We ran r2SCAN meta-GGA on As1 Ca1 Pt1 in #26 and found that its conventional cell volume is 255.6 Å³ and its number of atoms in the cell is 12.
When Al1 La2 O6 Sc1 in #14 is calculated with r2SCAN meta-GGA, the conventional cell volume (20 atoms) is 241.8 Å³.